Compound  Space group  Case  Theory  Remark  net spin moment [μB per atom]  expt.
V3Se4Te2  P3m1  spins ferromagnetic  GAM  -  0.34  -
Ti3N2  Immm  -  DFT-r2SCAN  -  0.00  -
Rh2CoTa  P4/mmm, No. 123  -  DFT-r2SCAN  -  0.40  -
β-FeB  -  -  PBEsol+SOC  -  0.60  saturation moment per atom = 0.56 μB (FeB type, bulk magnetic measurements)
Cu2FeHf  P1, No. 1  -  DFT-r2SCAN  the magnetic order is undecided  0.46  -
PdTmSb  F-43m, No. 216  -  DFT (LDA)  -  0.51  -
Cs3TiF6  Immm  -  r2SCAN+U  -  0.10  -
CrMnRuSi  F-43m  -  DFT-r2SCAN  -  0.25  -
MoAl2O6  P42/mnm, No. 136  -  DFT-HSE06  -  0.00  -
Cr4Si3  P-31m, No. 162  -  DFT-r2SCAN  -  0.00  -
PdMn2Sc3  P4/mmm, No. 123  fixed Ti3Mn2Pd cell  OFR2  -  0.41  -
Al16Ni7ZnO32  Cm, No. 8  -  r2SCAN+U  -  0.04  -
CoIr2Zr4  R-3m, No. 166  (0001)-plane biaxial strain: +2%  TM  -  0.17  -
SnPu  Fm-3m, No. 225  -  PBEsol+SOC  not the ground state  2.33  -
B20 CrGe  -  uniaxially strained by +0.75% along [111]  N12  -  0.35  -
PaLa2Na3S6  C2/m, No. 12  -  DFT-r2SCAN  -  0.00  -